Calculated properties

Measurements on NbO2F (Pm-3m) find a density of 4 g/cm³.
Task: estimate the r2SCAN result for niobium dioxide fluoride in C2/c, #15.
Answer: calculated density 4.39 g/cm3 and E_coh per atom 6.28 eV per atom

Task: estimate the r2SCAN+rVV10 result for GaTiAsO₆ in P4₂nm, #102.
Answer: calculated density 5.47 g/cm3, formation energy with respect to competing phases 10 meV atom⁻¹ and E_coh per atom 5.38 eV per atom

Task: estimate the r2SCAN+rVV10 result for amorphous Ge35Sb24Te29S12 (remark: a learned potential made the glass).
Answer: mass density (ρ) 5.33 g/cm3

Task: estimate the r2SCAN result for Mn₄BeAlB₄ in I-4m2, #119.
Answer: calculated density 5.63 g/cm3, E_coh per atom 4.86 eV per atom and density of states at the Fermi level 0.261 per eV per atom

Q: What does r2SCAN+rVV10 give for SrSn₂TeSe₂ in P-3m1, #164?
A: The calculated density is 5.63 g/cm3 and the E_coh per atom is 3.79 eV per atom.

Task: estimate the r2SCAN result for Ba₂AgIn₄Ga₃ in P-4m2, #115.
Answer: calculated density 6.62 g/cm3

Q: What does revTPSS give for Mo₁₆Ga₇B₁₆ in Pmm2, #25?
A: The calculated density is 8.41 g/cm3 and the density of states at the Fermi level is 0.26 per eV per atom.

Q: What does r2SCAN+rVV10 give for amorphous Zr₃₃.₈Al₃.₈O₄₀.₆N₂₁.₈ (remark: a learned potential made the glass)?
A: The mass density (ρ) is 5.450 g/cm3, the Young's modulus E is 149.705 GPa, the mean cationic coordination number ⟨CN⟩ is 5.969, the mean bond length is 2.131 Å and the energy of formation ΔE_f is -2.876 eV per atom.